Computed values

- Li3AuO2 (P42/mnm): DFT (r2SCAN) Bader partial charge averaged over Li sites 0.89 e, Bader partial charge averaged over Au sites 0.12 e, Bader partial charge averaged over O sites -1.39 e
- intermetallic Fe2Pd5Au2 (C2/m): DFT (r2SCAN) Bader partial charge averaged over Fe sites 0.86 e, Bader partial charge averaged over Pd sites -0.18 e, Bader partial charge averaged over Au sites -0.42 e
- potassium cerium hafnium selenide K4Ce3HfSe8 (R-3m): r2SCAN+rVV10 Bader partial charge averaged over K sites 0.79 e, Bader partial charge averaged over Ce sites 1.75 e, Bader partial charge averaged over Hf sites 2.03 e, Bader partial charge averaged over Se sites -1.31 e
- C10H7NO2 (P-1): r2SCAN+rVV10 Bader partial charge averaged over C sites 0.29 e, Bader partial charge averaged over H sites 0.09 e, Bader partial charge averaged over O sites -1.17 e, Bader partial charge averaged over N sites -1.21 e
- CaAl2As2O7 (R32): DFT (r2SCAN) Bader partial charge averaged over Ca sites 1.69 e, Bader partial charge averaged over Al sites 2.56 e, Bader partial charge averaged over As sites 1.77 e, Bader partial charge averaged over O sites -1.48 e
- intermetallic NiCu3 (Cmmm): DFT (r2SCAN) Bader partial charge averaged over Ni sites -0.05 e, Bader partial charge averaged over Cu sites 0.02 e
- intermetallic Ca5Mg2Zn (Pbam): DFT (r2SCAN) Bader partial charge averaged over Ca sites 1.16 e, Bader partial charge averaged over Mg sites -1.78 e, Bader partial charge averaged over Zn sites -2.24 e
- potassium lithium scandium bromide K2LiScBr6 (Fm-3m): r2SCAN+rVV10 Bader partial charge averaged over K sites 0.89 e, Bader partial charge averaged over Li sites 0.91 e, Bader partial charge averaged over Sc sites 1.92 e, Bader partial charge averaged over Br sites -0.77 e
- intermetallic Sr2CaZn2 (P4/mbm): DFT (r2SCAN) Bader partial charge averaged over Sr sites 1.22 e, Bader partial charge averaged over Ca sites 0.63 e, Bader partial charge averaged over Zn sites -1.53 e
- intermetallic MgHfIr4Zn2 (P4/mmm): DFT (r2SCAN) Bader partial charge averaged over Mg sites 1.62 e, Bader partial charge averaged over Hf sites 1.84 e, Bader partial charge averaged over Ir sites -1.13 e, Bader partial charge averaged over Zn sites 0.54 e
- Sr2Cu4AgSb3 (P-4m2): DFT (r2SCAN) Bader partial charge averaged over Sr sites 1.41 e, Bader partial charge averaged over Cu sites -0.13 e, Bader partial charge averaged over Ag sites -0.27 e, Bader partial charge averaged over Sb sites -0.68 e
- titanium zinc carbide Ti3ZnC (C2/m): DFT (r2SCAN) Bader partial charge averaged over Ti sites 1.16 e, Bader partial charge averaged over Zn sites -1.28 e, Bader partial charge averaged over C sites -2.21 e
- calcium phosphide Ca5P4 (Cmce): DFT (r2SCAN) Bader partial charge averaged over Ca sites 1.41 e, Bader partial charge averaged over P sites -1.76 e
- lanthanum rhodium iridium germanide LaRhIrGe2 (P4/nmm): DFT (r2SCAN) Bader partial charge averaged over La sites 1.63 e, Bader partial charge averaged over Rh sites -0.63 e, Bader partial charge averaged over Ir sites -1.32 e, Bader partial charge averaged over Ge sites 0.16 e
- intermetallic Ti6ZnAl5 (Cmmm): DFT (r2SCAN) Bader partial charge averaged over Ti sites 0.81 e, Bader partial charge averaged over Zn sites -1.21 e, Bader partial charge averaged over Al sites -0.73 e
- SrNi2AsP (I4mm): DFT (r2SCAN) Bader partial charge averaged over Sr sites 1.42 e, Bader partial charge averaged over Ni sites 0.05 e, Bader partial charge averaged over As sites -0.72 e, Bader partial charge averaged over P sites -0.79 e
- Sr7NbSi2N9 (P21/m): DFT (r2SCAN) Bader partial charge averaged over Sr sites 1.47 e, Bader partial charge averaged over Nb sites 2.23 e, Bader partial charge averaged over Si sites 3.07 e, Bader partial charge averaged over N sites -2.07 e
- intermetallic MgIn3 (P4/mmm): DFT (r2SCAN) Bader partial charge averaged over Mg sites 1.39 e, Bader partial charge averaged over In sites -0.46 e
- Hf2CN (P4/mmm): DFT (r2SCAN) Bader partial charge averaged over Hf sites 2.07 e, Bader partial charge averaged over C sites -2.19 e, Bader partial charge averaged over N sites -1.96 e
- cesium platinum neptunium sulfide CsPtNpS3 (Cmcm): r2SCAN+rVV10 Bader partial charge averaged over Cs sites 0.81 e, Bader partial charge averaged over Pt sites -0.10 e, Bader partial charge averaged over Np sites 1.92 e, Bader partial charge averaged over S sites -0.88 e
- intermetallic Pt2NiAl (I4/mmm): DFT (r2SCAN) Bader partial charge averaged over Pt sites -1.21 e, Bader partial charge averaged over Ni sites 0.26 e, Bader partial charge averaged over Al sites 2.17 e
- aluminum zirconium bromide AlZrBr7 (Pc): r2SCAN+rVV10 Bader partial charge averaged over Al sites 2.36 e, Bader partial charge averaged over Zr sites 2.20 e, Bader partial charge averaged over Br sites -0.65 e
- barium tin telluride BaSnTe2 (P21/c): r2SCAN+rVV10 Bader partial charge averaged over Ba sites 1.40 e, Bader partial charge averaged over Sn sites 0.56 e, Bader partial charge averaged over Te sites -0.98 e
- barium gold tin telluride BaAuSnTe3 (P21/m): r2SCAN+rVV10 Bader partial charge averaged over Ba sites 1.38 e, Bader partial charge averaged over Au sites -0.26 e, Bader partial charge averaged over Sn sites 0.81 e, Bader partial charge averaged over Te sites -0.65 e
- lanthanum cobalt oxide La4Co3O9 (Pnma): r2SCAN+U Bader partial charge averaged over La sites 2.11 e, Bader partial charge averaged over Co sites 1.30 e, Bader partial charge averaged over O sites -1.37 e
- lanthanum zinc germanide La3ZnGe3 (Imm2): DFT (r2SCAN) Bader partial charge averaged over La sites 1.30 e, Bader partial charge averaged over Zn sites -0.41 e, Bader partial charge averaged over Ge sites -1.16 e
- ScZnGe (Pnma): DFT (r2SCAN) Bader partial charge averaged over Sc sites 1.47 e, Bader partial charge averaged over Zn sites -0.15 e, Bader partial charge averaged over Ge sites -1.32 e
- Re2O3(PO4)2 (Pnma): DFT (r2SCAN) Bader partial charge averaged over Re sites 2.94 e, Bader partial charge averaged over P sites 3.92 e, Bader partial charge averaged over O sites -1.25 e
- rhombohedral EuMo6S8: DFT (r2SCAN) Bader partial charge averaged over Eu sites 1.68 e, Bader partial charge averaged over Mo sites 1.01 e, Bader partial charge averaged over S sites -0.97 e
- intermetallic Ni3Cu (Imm2): DFT (r2SCAN) Bader partial charge averaged over Ni sites -0.02 e, Bader partial charge averaged over Cu sites 0.05 e
- Mn6O5F7 (P1): r2SCAN+U Bader partial charge averaged over Mn sites 1.87 e, Bader partial charge averaged over O sites -1.15 e, Bader partial charge averaged over F sites -0.78 e
- Cs2(N3)Cl (P4/mbm): r2SCAN+rVV10 Bader partial charge averaged over Cs sites 0.86 e, Bader partial charge averaged over N sites -0.29 e, Bader partial charge averaged over Cl sites -0.85 e